Calculated properties

r2SCAN meta-GGA run on Y6MoO12 (R-3) finished: energy above the hull (EAH) = 0.0 meV/atom, cohesive energy of the solid = 6.95 eV atom⁻¹, mass density = 5.33 g/cm³
r2SCAN+rVV10 run on C8H9NO2S (P-1) finished: energy above the hull (EAH) = 156 meV/atom, cohesive energy of the solid = 4.85 eV atom⁻¹, mass density = 1.54 g/cm³
r2SCAN+rVV10 run on C6H6CuN5 (#59) finished: energy above the hull (EAH) = 281 meV/atom, cohesive energy of the solid = 4.81 eV atom⁻¹, mass density = 1.70 g/cm³
r2SCAN+U run on LiMoO6Sr3 (#15) finished: energy above the hull (EAH) = 0.0 meV/atom, mass density = 5.04 g/cm³
r2SCAN+rVV10 run on BaCaMnS3 (Cmcm) finished: energy above the hull (EAH) = 40 meV/atom, cohesive energy of the solid = 4.86 eV atom⁻¹, mass density = 3.70 g/cm³
r2SCAN+rVV10 run on Rb3Y2UTe6 (C2/m) finished: energy above the hull (EAH) = 2 meV/atom, cohesive energy of the solid = 4.20 eV atom⁻¹, mass density = 5.29 g/cm³, energy of formation including the spin-orbit interaction = -1.502 eV atom⁻¹
r2SCAN+rVV10 run on Cl8Sr3Tl2 (#12) finished: energy above the hull (EAH) = 99 meV/atom, cohesive energy of the solid = 3.93 eV atom⁻¹, mass density = 3.48 g/cm³, energy of formation including the spin-orbit interaction = -2.284 eV atom⁻¹
r2SCAN+U+rVV10 run on AgCl6W (#2) finished: energy above the hull (EAH) = 6 meV/atom, mass density = 4.43 g/cm³
r2SCAN+U run on As2NiO4 (#135) finished: energy above the hull (EAH) = 0.0 meV/atom, mass density = 4.70 g/cm³
r2SCAN meta-GGA run on F5O2Pb2V (#2) finished: energy above the hull (EAH) = 0.0 meV/atom, cohesive energy of the solid = 4.66 eV atom⁻¹, mass density = 6.81 g/cm³, energy of formation including the spin-orbit interaction = -2.549 eV atom⁻¹
r2SCAN+U run on Cs3F6Mo (#139) finished: energy above the hull (EAH) = 50 meV/atom, mass density = 4.35 g/cm³
r2SCAN+rVV10 run on CdCs2O2 (#12) finished: energy above the hull (EAH) = 37 meV/atom, cohesive energy of the solid = 2.98 eV atom⁻¹, mass density = 5.19 g/cm³
r2SCAN+U run on K5PuO6 (C2/m) finished: energy above the hull (EAH) = 0.0 meV/atom, mass density = 4.16 g/cm³
r2SCAN+rVV10 run on C11H7Cl2NS (#4) finished: energy above the hull (EAH) = 286 meV/atom, cohesive energy of the solid = 5.07 eV atom⁻¹, mass density = 1.67 g/cm³
r2SCAN+rVV10 run on As2Br6Cl3K3 (#164) finished: energy above the hull (EAH) = 6 meV/atom, cohesive energy of the solid = 2.81 eV atom⁻¹, mass density = 3.38 g/cm³
r2SCAN+rVV10 run on C4H12ClP (#186) finished: energy above the hull (EAH) = 0.0 meV/atom, cohesive energy of the solid = 3.86 eV atom⁻¹, mass density = 1.13 g/cm³